Computed values

Q: What does DFT (r2SCAN) give for trigonal SiAsH [#156]?
A: The magnetic moment per formula unit is 0.00 μB.

Task: estimate the DFT (PBEsol) result for tetragonal CoFe₂Ru [#123] (remark: another spin order may be lower).
Answer: net moment per formula unit 7.92 μB

Q: What does r2SCAN+rVV10 give for orthorhombic Pt₃S₂ [#65]?
A: The net magnetic moment is 0.00 μB per formula unit.

Q: What does DFT (r2SCAN) give for α-iron orthosilicate?
A: The magnetic moment is 0.00 μB/formula unit.

Q: What does DFT (r2SCAN) give for ZrMn4Ni15 [P4/mmm] (remark: the magnetic order is undecided)?
A: The net moment per formula unit is 22.16 μB.

Q: What does r2SCAN+rVV10 give for hexagonal TlY₂C [#194]?
A: The net magnetic moment is 0.00 μB/formula unit.

Q: What does r2SCAN+rVV10 give for rhombohedral KSi₂O₄Br [#166]?
A: The net magnetic moment is 0.00 μB per formula unit.

Q: What does hybrid DFT (HSE06) give for defect chalcopyrite SnHg₂Se₄ [#82]?
A: The total magnetization is 0.00 μB per formula unit.